Computed values

crystal, symmetry, system, method, remark, result
cuspidine (Ca4Si2O7F2), -, "Dy_Ca, atomic position 4e: 0.03, 0.08, 0.32", r2SCAN with HSE06 band edges, 4f levels left out, (+1/0) charge transition level above the VBM 5.59 eV; (+1/0) charge transition level below the CBM 0.86 eV; (0/−1) charge transition level above the VBM 5.75 eV; (0/−1) charge transition level below the CBM 0.70 eV
TaCoAl, P-62m, -, DFT (r2SCAN), -, modulus of rigidity (G) 103 GPa; Young's modulus (Y) 264 GPa; Poisson ratio (ν) 0.28; density 10.4 g/cm³; modulus of hydrostatic compression 198 GPa; universal elastic anisotropy index 0.36
ZrMnSe3, Fddd, -, r2SCAN+rVV10, -, computed band-gap energy 0.71 eV
Sn3La6O2, I4/mmm, -, PBEsol + spin-orbit coupling, -, ρ (I ∥ a) at 300 K 57 μΩ-cm; ρ (I ∥ c) at 300 K 300 μΩ-cm
ZnInSnCl5, C2/c, -, r2SCAN+rVV10, -, energy separation ΔE to the next valence band 0.07 eV
Fe3Ni3Pt2, Pmmm, -, DFT (r2SCAN), -, bulk resistivity times mean free path along the axis where the product is largest 12.3 ×10⁻¹⁶ Ω m²; spin polarization of the current 59 %
GaCu2AgTe4, I-42m, -, DFT (PBEsol), -, volume 26.8 A^3/atom
PtSnTiSe6, P312, "sheet, 2-layer slab", r2SCAN+rVV10, -, surface ionization energy 5.97 eV